Simulation summary

When Ni₂GeSb [Pmmn] is calculated with r2SCAN, the volume is 15.4 Å³ per atom.